Computed values

crystal  symmetry  method  remark  result
FeCo9  P4/m  r²SCAN  -  total spin moment 19.26 μB per formula unit
Li3In2GaTe6  I-42d  r²SCAN  -  total spin moment 0.00 μB/formula unit
Sr8Mg2NiPt  Imm2  r²SCAN  the magnetic order is undecided  magnetic moment per formula unit 0.86 μB
Ti2MnPt2CuGa2  P-4m2  r²SCAN  -  net magnetic moment 0.00 μB per formula unit
HfFeSi  Pnma  GGA-PBE  -  total spin moment 0.00 μB per formula unit
FeMoN2  Cm  r²SCAN  -  total spin moment per formula unit 0.00 μB
Ag3Ga  Pmmn  r²SCAN  -  total magnetic moment 0.00 μB/formula unit
CsNbBr6  R-3m  HSEsol  -  total spin moment 0.00 μB/formula unit
tetragonal NiZn  -  r²SCAN+rVV10  -  net moment 0.00 μB/formula unit
B2 HgMn  -  revPBE  -  magnetic moment 0.00 μB per formula unit
NiCN2  P63/mmc  r²SCAN+rVV10  -  total spin moment 0.00 μB per formula unit
KNb12C8Se8  P63/mmc  r²SCAN  -  magnetic moment per formula unit 0.00 μB
Be2SiC2  P63mc  r²SCAN  -  total magnetic moment 0.00 μB per formula unit
K2NiPbO4  P2/m  HSE06  another spin order may be lower  net magnetic moment 2.0 μB per formula unit
Mn3Sn  Pm-3n  LDA  not the ground state  net moment per formula unit 10.77 μB
V2(PO4)F  I41/amd  r²SCAN  -  magnetic moment 0.00 μB/formula unit
AlFeO3  R3c  r²SCAN  not the ground state  net magnetic moment per f.u. 5.0 μB
MnPd2Cu  Fm-3m  GGA-PBEsol  -  net magnetic moment 4.47 μB per formula unit
Ca2CrSiN4  C2  r²SCAN+rVV10  the magnetic order is undecided  total magnetic moment 2.0 μB per formula unit
V2CrRh5  Imm2  r²SCAN  doubtful; another spin order may be lower  total spin moment 2.77 μB per formula unit
Pd2Au7  C2/m  r²SCAN  -  total magnetic moment 0.00 μB per formula unit
Sc6NiSe2  P-62m  r²SCAN  -  net magnetic moment per f.u. 1.34 μB
ThCu2  P6/mmm  r²SCAN  -  net moment 0.00 μB/formula unit
Hf2GaSb3  P-4m2  r²SCAN  -  magnetic moment 0.00 μB per formula unit